Calculated properties

Sc₄Pd₂Ga (R3̄m)
functional: r2SCAN
unscreened plasma energy of free electrons: 3.00 eV
least unscreened plasma energy over polarisations: 2.63 eV
lowest plasmon: 12.85 eV
plasmonic quality −ε1/ε2 at 633 nm: 0.21
sunlight absorbed by an opaque piece: 46 %
daylight through a 10 nm film: 39 %

Mn₆Ga₂C (P4/mmm)
functional: r2SCAN
unscreened plasma energy of free electrons: 3.46 eV
least unscreened plasma energy over polarisations: 3.30 eV
lowest plasmon: 16.07 eV
sunlight absorbed by an opaque piece: 48 %
daylight through a 10 nm film: 26 %
width of hyperbolic range: 0.00 eV

Pd₆AgAl (P4/mmm)
functional: r2SCAN
unscreened plasma energy of free electrons: 5.67 eV
plasmonic quality −ε1/ε2 at 633 nm: 0.51
sunlight absorbed by an opaque piece: 31 %
daylight through a 10 nm film: 26 %
width of hyperbolic range: 0.00 eV
mean interband ε2 from 800 to 2500 nm: 33

ScPd₆Sb₂ (C2/m)
functional: r2SCAN
unscreened plasma energy of free electrons: 4.09 eV
least unscreened plasma energy over polarisations: 3.78 eV
plasmonic quality −ε1/ε2 at 633 nm: 0.07
sunlight absorbed by an opaque piece: 43 %
daylight through a 10 nm film: 31 %
width of hyperbolic range: 0.00 eV

Ni₃Au₂Al₂ (R3̄m)
functional: r2SCAN
unscreened plasma energy of free electrons: 5.72 eV
lowest plasmon: 13.75 eV
plasmonic quality −ε1/ε2 at 633 nm: 0.54
sunlight absorbed by an opaque piece: 36 %
daylight through a 10 nm film: 36 %
width of hyperbolic range: 0.00 eV

Nb₈RhSi₂Sb₄ (I4̄2m)
functional: r2SCAN
unscreened plasma energy of free electrons: 2.80 eV
lowest plasmon: 19.68 eV
sunlight absorbed by an opaque piece: 44 %
daylight through a 10 nm film: 22 %
width of hyperbolic range: 0.00 eV
mean interband ε2 from 800 to 2500 nm: 36

IrGe₂ (Pnnm)
functional: r2SCAN
unscreened plasma energy of free electrons: 5.05 eV
least unscreened plasma energy over polarisations: 3.81 eV
lowest plasmon: 18.88 eV
sunlight absorbed by an opaque piece: 51 %
daylight through a 10 nm film: 37 %
width of hyperbolic range: 0.00 eV

Sc₂Zn₃Sn₃ (Pmmm)
functional: r2SCAN
unscreened plasma energy of free electrons: 5.44 eV
least unscreened plasma energy over polarisations: 5.30 eV
lowest plasmon: 13.98 eV
plasmonic quality −ε1/ε2 at 633 nm: 0.31
sunlight absorbed by an opaque piece: 32 %
daylight through a 10 nm film: 16 %

La₅PdIn₄ (P4/mmm)
functional: r2SCAN
unscreened plasma energy of free electrons: 3.41 eV
least unscreened plasma energy over polarisations: 2.79 eV
lowest plasmon: 11.27 eV
plasmonic quality −ε1/ε2 at 633 nm: 0.14
sunlight absorbed by an opaque piece: 41 %
daylight through a 10 nm film: 23 %

Sr₂Ir₂In₃ (C2/m)
functional: r2SCAN
unscreened plasma energy of free electrons: 3.11 eV
least unscreened plasma energy over polarisations: 2.28 eV
lowest plasmon: 11.64 eV
plasmonic quality −ε1/ε2 at 633 nm: 0.21
sunlight absorbed by an opaque piece: 45 %
daylight through a 10 nm film: 38 %

Ca₃MgSn₁₂ (P4/mmm)
functional: r2SCAN
unscreened plasma energy of free electrons: 4.90 eV
lowest plasmon: 13.15 eV
plasmonic quality −ε1/ε2 at 633 nm: 1.8
sunlight absorbed by an opaque piece: 16 %
daylight through a 10 nm film: 18 %
width of hyperbolic range: 0.00 eV

ScCrNi4 (F-43m)
functional: r2SCAN
unscreened plasma energy of free electrons: 3.18 eV
lowest plasmon: 9.38 eV
plasmonic quality −ε1/ε2 at 633 nm: 0.41
sunlight absorbed by an opaque piece: 35 %
daylight through a 10 nm film: 24 %
mean interband ε2 from 800 to 2500 nm: 62